Simulation summary

| compound | space group | case | functional | remark | result |
|---|---|---|---|---|---|
| amorphous Si69Ta31 oxynitride with 6% N | - | - | a learned potential | - | ρ 3.760 g/cm^3; number density (ρN) 64.404 atoms/nm³; average coordination number of the cations 4.330 |
| Sr₂In₆Sn | P3̄m1 | - | DFT (r2SCAN) | - | bulk elastic modulus 41 GPa |
| Au₄In | C2/m | - | DFT (r2SCAN) | - | imaginary part of the dielectric constant due to interband transitions at 3 eV 7.3; imaginary part of the dielectric constant due to interband transitions at 5 eV 4.7 |
| KBrF₅ | C2/c | - | DFT (r2SCAN) | - | theoretical energy band gap 0.00 eV |
| Hf4ZrSSe9 | P3m1 | - | rev-vdW-DF2 | doubtful: it includes the strain energy of another functional's geometry | formation enthalpy -1.39 eV atom⁻¹ |
| C₁₃H₉N₇O₈S₂Zn | C2/c | - | r2SCAN+rVV10 | - | E_above_hull 390 meV atom⁻¹; cohesive energy of the solid 4.88 eV atom⁻¹; mass density 2.01 g/cm^3 |
| Fr2CaSnCl6 | Fm-3m | - | hybrid DFT (HSE06) | - | theoretical energy band gap 4.47 eV |
| V₃Fe | P4/mmm | - | DFT (r2SCAN) | - | net magnetization 0.072 T; electron spin polarisation at εF 23 % |
| Ba₂CaB₆O₁₂ | R3̄c | (0001) face, outermost layer Ba, subsurface B₃O₆, from the bulk band edges | DFT (r2SCAN) | - | E_vac − E_CBM 0.10 eV |
| Co₄Au₂Si₇ | C2/m | - | DFT (r2SCAN) | - | average interband ε₂ between 800 and 2500 nm 23 |
| KBeTiTe3 | P21/m | - | r2SCAN+rVV10 | - | K 3p orbital occupancy per atom 6.0; occupied K 3p band center relative to the Fermi level -14.86 eV; Ti 3d orbital occupancy per atom 2.8; occupied Ti 3d band center relative to the Fermi level -1.91 eV; Te 5s orbital occupancy per atom 1.7; occupied Te 5s band center relative to the Fermi level -11.36 eV |
| CuAuAl₂ | Pmm2 | - | DFT (r2SCAN) | - | shear elastic modulus 41.0 GPa; Young's modulus 111 GPa; Poisson ratio (ν) 0.35; mass density 8.78 g/cm^3; bulk modulus (K) 117 GPa; universal anisotropy 2.5 |
| LiNiSn | P63/mmc | - | DFT (r2SCAN) | - | bulk elastic modulus 86 GPa |
| CsGeB₃O₇ | Pna2₁ | - | DFT (r2SCAN) | signs depend on the cell's orientation | electronic contribution to the Pockels coefficient r33 -0.76 pm/V; electronic contribution to the Pockels coefficient r23 0.52 pm/V; electronic contribution to the Pockels coefficient r51 0.22 pm/V; electronic contribution to the Pockels coefficient r42 0.50 pm/V; electronic contribution to the Pockels coefficient r13 0.24 pm/V |
| InTiS₂ | R3̄m | - | DFT (r2SCAN) | - | ⟨V_Bader⟩(In) 28.4 Å^3; ⟨V_Bader⟩(Ti) 8.8 Å^3; ⟨V_Bader⟩(S) 24.1 Å^3 |
| ZrMoS₄ | R3m | - | r2SCAN+D3(BJ) | - | lowest zone-center optical phonon frequency (negative if imaginary) 29.13 1/cm |